According to r2SCAN+rVV10, In2GaBi (P21/m) has a mean Bader charge (In) of 0.09 e, a mean Bader charge (Ga) of -0.08 e and a mean Bader charge (Bi) of -0.10 e. According to r2SCAN+rVV10, PdSiTe4 (C2/m) has a mean Bader charge (Pd) of -0.14 e, a mean Bader charge (Si) of 0.75 e and a mean Bader charge (Te) of -0.15 e. According to r²SCAN, LaMn5P3 (Cmcm) has a mean Bader charge (La) of 1.55 e, a mean Bader charge (Mn) of 0.53 e and a mean Bader charge (P) of -1.40 e. According to r²SCAN, Ta4Nb4Ru (I4/mmm) has a mean Bader charge (Ta) of 0.23 e, a mean Bader charge (Nb) of 0.11 e and a mean Bader charge (Ru) of -1.39 e. According to r²SCAN, CaYPdAu (F-43m) has a mean Bader charge (Ca) of 1.35 e, a mean Bader charge (Y) of 1.69 e, a mean Bader charge (Pd) of -1.44 e and a mean Bader charge (Au) of -1.60 e. According to r²SCAN, La2OSeF2 (P63/m) has a mean Bader charge (La) of 2.14 e, a mean Bader charge (O) of -1.35 e, a mean Bader charge (Se) of -1.30 e and a mean Bader charge (F) of -0.82 e. At the r²SCAN level, Mn2Pt3Cu3 (Pmmm) shows a mean Bader charge (Mn) of 0.97 e, a mean Bader charge (Pt) of -0.79 e and a mean Bader charge (Cu) of 0.14 e. At the r2SCAN+rVV10 level, C22H10F6 (P21/c) shows a mean Bader charge (C) of 0.15 e, a mean Bader charge (H) of 0.07 e and a mean Bader charge (F) of -0.67 e. At the r2SCAN+rVV10 level, InSiTe3 (P-31m) shows a mean Bader charge (In) of 0.89 e, a mean Bader charge (Si) of 0.71 e and a mean Bader charge (Te) of -0.54 e. According to r²SCAN, Zr5PdIn4 (P4/mmm) has a mean Bader charge (Zr) of 0.98 e, a mean Bader charge (Pd) of -1.40 e and a mean Bader charge (In) of -0.88 e. According to r²SCAN, CaNiAl3 (Pnma) has a mean Bader charge (Ca) of 1.29 e, a mean Bader charge (Ni) of -3.50 e and a mean Bader charge (Al) of 0.74 e. At the r2SCAN+U level, CaVF5 (P21/c) shows a mean Bader charge (Ca) of 1.72 e, a mean Bader charge (V) of 2.13 e and a mean Bader charge (F) of -0.77 e. According to r²SCAN, ScNiGe3 (Cmmm) has a mean Bader charge (Sc) of 1.58 e, a mean Bader charge (Ni) of -0.60 e and a mean Bader charge (Ge) of -0.33 e. At the r²SCAN level, KLi6BiO6 (R-3m) shows a mean Bader charge (K) of 0.82 e, a mean Bader charge (Li) of 0.88 e, a mean Bader charge (Bi) of 2.53 e and a mean Bader charge (O) of -1.44 e. According to r2SCAN+rVV10, Sn2SeS (R-3m) has a mean Bader charge (Sn) of 0.98 e, a mean Bader charge (Se) of -0.92 e and a mean Bader charge (S) of -1.05 e. According to r²SCAN, CrPd6Te (P4/mmm) has a mean Bader charge (Cr) of 1.01 e, a mean Bader charge (Pd) of -0.23 e and a mean Bader charge (Te) of 0.35 e.